Computed values

TaCrGe (Pnma, #62) was studied in DFT (r2SCAN), where its E_hull equals 0.0 meV/atom, its cohesive energy per atom equals 5.35 eV per atom, its density of states at the Fermi level equals 0.20 per eV per atom, its Sommerfeld parameter γ from the bare DOS at EF equals 1.41 mJ/(mol K²), its density equals 11.12 g/cm3 and its ΔHf (incl. SOC) equals -0.246 eV per atom. CuMn₃(PO₄)₄ (Pm, #6) was studied in DFT (r2SCAN), where its E_hull equals 36 meV/atom, its cohesive energy per atom equals 5.14 eV per atom, its density of states at the Fermi level equals 0.08 per eV per atom, its Sommerfeld parameter γ from the bare DOS at EF equals 4.3 mJ/(mol K²) and its density equals 3.81 g/cm3. Within PBEsol+DMFT, PtNi₂Te₃Se₃ (R3, #146) is found to have a Sommerfeld coefficient γ of 9.603 mJ/(mol K²). La₇Co₄InGe₁₂ (P4/m, #83) was studied in DFT (r2SCAN), where its E_hull equals 78 meV/atom, its cohesive energy per atom equals 4.61 eV per atom, its density of states at the Fermi level equals 0.41 per eV per atom, its Sommerfeld parameter γ from the bare DOS at EF equals 23.5 mJ/(mol K²) and its density equals 7.23 g/cm3. PdAuZn4 (C2/m) was studied in DFT (r2SCAN), where its E_hull equals 101 meV/atom, its cohesive energy per atom equals 2.46 eV per atom, its density of states at the Fermi level equals 0.36 per eV per atom, its Sommerfeld parameter γ from the bare DOS at EF equals 5.10 mJ/(mol K²), its density equals 10.04 g/cm3 and its ΔHf (incl. SOC) equals -0.233 eV per atom. BaMg₂ (Fd3̄m, #227) was studied in DFT (r2SCAN), where its E_hull equals 15 meV/atom, its cohesive energy per atom equals 1.90 eV per atom, its density of states at the Fermi level equals 1.25 per eV per atom, its Sommerfeld parameter γ from the bare DOS at EF equals 8.82 mJ/(mol K²) and its density equals 3.00 g/cm3. Cu₃CdZn₂S₆ (P3m1, #156) was studied in PBEsol+DMFT, where its Sommerfeld coefficient γ equals 14.89 mJ/(mol K²). Within DFT (r2SCAN), Ca₃MgGa (Cmcm, #63) is found to have an E_hull of 70 meV/atom, a cohesive energy per atom of 2.39 eV per atom, a density of states at the Fermi level of 0.62 per eV per atom, a Sommerfeld parameter γ from the bare DOS at EF of 7.30 mJ/(mol K²) and a density of 2.37 g/cm3.